Calculated properties

We ran rigid-ion Morse (force field) on TiSi2O6 [#5] and found that its conventional cell volume (18 atoms) is 258.4 Å³ and its volume per atom is 14.36 Å³.
When C13H18N2O2S [#2] is calculated with r2SCAN+rVV10, the unit cell volume (72 atoms) is 619.9 Å³.
When Ce2ZrO6 [#164] is calculated with SevenNet-l3i5 (machine-learned potential), the volume of the conventional unit cell is 115.6 Å³, the number of formula units Z is 1 and the volume per atom is 12.84 Å³.
When germanium dioxide (GeO2) [#87] is calculated with MACE-MPA-0 (machine-learned potential), the volume of the unit cell (Z = 8) is 284.7 Å³.
We ran PBEsol on Ni4InGe3 [#229] and found that its unit cell volume (16 atoms) is 211.0 Å³.
We ran r2SCAN+rVV10 on Sc(AsF6)F2 [#14] and found that its unit-cell volume is 561.6 Å³ and its number of formula units Z is 4.
We ran r2SCAN+rVV10 on Ba2ScCl7 [#14] and found that its unit cell volume is 1099 Å³ and its number of formula units Z is 4.
When YCu2Ge2 [#139] is calculated with r2SCAN+rVV10, the unit cell volume is 165.0 Å³, the number of atoms in the cell is 10 and the volume per atom is 16.50 Å³.